DFT results

compound, symmetry, method, result
KGd(SeO4)2, P-3m1, DFT-r2SCAN, mean electron effective mass 0.70 m_e
Y12Co6Pt, "Im-3, #204", DFT-r2SCAN, "sizes of spin moments (with spin-orbit coupling, Co) 0.91 μB; net spin moment (with spin-orbit coupling) 0.01 μB per formula unit"